DFT results

compound, space group, system, functional, calculated band gap Eg [eV]
SnC6Si, Amm2, -, DFT-r2SCAN, 0.00
C₇H₄Cl₂O, #4, ε_biax = -1.5% in the (001) plane, DFT (LDA), 2.64
H₆Li₃NaRb₂, #5, -, r2SCAN+D3(BJ), 3.38
O₄Sr₃Zn, #121, -, DD-RSH-CAM, 5.04